First-principles data

With r2SCAN+rVV10, we obtain for B$_{2}$BaS$_{4}$ (space group I422) a net magnetic moment of 0.00 μB per formula unit. With r2SCAN+rVV10, we obtain for BaSrCu2Cr2As4 (space group C222) (remark: another spin order may be lower) a net magnetic moment of 6.0 μB per formula unit. Calculations on CoCuMo$_{2}$Nb$_{2}$Ti$_{2}$ (space group P$\bar{4}$m2) with GGA-PBEsol (remark: another spin order may be lower) yield a net magnetic moment of 0.51 μB per formula unit. With GGA-PBE, we obtain for Co$_{2}$IrNi (space group P3m1) (remark: another spin order may be lower) a net magnetic moment of 4.29 μB per formula unit.